compound	space group	system	theory	remark	result
antifluorite Li2Te	Fm-3m	-	HSE06, on the structure from r²SCAN+rVV10, of the electrons alone, at long wavelengths	-	birefringence in HSE06 0.000; refractive index in HSE06 2.154
BAs(110) covered by Ni2Si	-	-	r²SCAN with HSE06 band edges	this method failed a lab check: a barrier's change between two contacts on one III–V crystal; this method failed a lab check: a barrier's change between two nitrides or other such compounds on Si or Ge	electron barrier 1.35 eV; hole barrier 0.412 eV
Mo2W5V4	C2/m	-	r2SCAN meta-GGA	-	width of hyperbolic range 0.00 eV; mean interband ε2 from 800 to 2500 nm 43
vacancy-ordered double perovskite TiK2Cl6	-	-	r²SCAN+rVV10	-	elastic constant (C11) 29.9 GPa; elastic constant (C12) 16.3 GPa; elastic constant (C44) 14.4 GPa
CuSb2	Pnnm	-	r²SCAN+SOC	-	density of states within about 0.4 eV of the Fermi level 0.450 states/eV per atom
Mo2La2N5	P4/mmm	-	r2SCAN meta-GGA	-	resistivity times mean free path along worst axis 30.2 ×10⁻¹⁶ Ω m²
Sc2AlF9	P-3m1	-2.4% biaxial strain in the (0001) plane, other dimensions held	r²SCAN+D3(BJ)-ATM	-	lowest optical phonon at the zone centre (negative if imaginary) -72.32 cm⁻¹; mean electronic relative permittivity 2.059; long-wavelength refractive index (mean over directions) 1.435; birefringence (extraordinary less ordinary index) 0.010
PS2	P2_1	-	r²SCAN+rVV10	-	bulk modulus 15 GPa
Pb2Sn8Se5Te5	P1	-	HSE06 hybrid DFT	-	calculated widest gap near the Fermi level 0.306 eV; calculated gap between filled and empty levels 0.306 eV
Na3BO3	P21/c	-	r2SCAN meta-GGA	-	field gradient Vzz (B) 2.65 ×10²¹ V/m²; field gradient's asymmetry (B) 0.02; quadrupole coupling size (B) 2.60 MHz; highest NQR line (B) 1.30 MHz
Sn2Fe3S2	R-3m	-	r2SCAN meta-GGA	-	electrons per atom (filled shells, S 3p) 4.6; band centre from the Fermi level (filled shells, S 3p) -4.84 eV
CoEuAs2	Cmcm	-	r2SCAN meta-GGA	-	electrons per atom (filled shells, Eu 5d) 1.9; electrons per atom (filled shells, Eu 4f) 6.8; band centre from the Fermi level (filled shells, Eu 4f) -0.44 eV; electrons per atom (filled shells, Co 3d) 7.9; band centre from the Fermi level (filled shells, Co 3d) -1.83 eV; electrons per atom (filled shells, As 4s) 1.6
YScSi2O7	C2	-	r2SCAN meta-GGA	-	elastic constant (C44) 77.3 GPa; elastic constant (C55) 91.7 GPa; elastic constant (C66) 60.6 GPa; elastic constant (C15) -12.1 GPa; elastic constant (C25) 43.4 GPa; elastic constant (C35) 17.9 GPa
D022 Al3Nb	-	(100) surface plane, 7.6 Å thick layer	DFT (PBEsol)	-	surface energy 2.21 J/m2
Zn2Pt2O7	Fd-3m	-	HSE06 hybrid DFT	-	calculated gap of one spin 3.96 eV
AlGaAs2(100) [P-4m2] [zincblende (110)] on an AlInAs2(112) [P-4m2] [zincblende (110)] substrate, fit 3	-	-	r²SCAN+rVV10	not checked against measurements	valence offset (film less substrate) -0.14 eV; conduction offset (film less substrate) 0.10 eV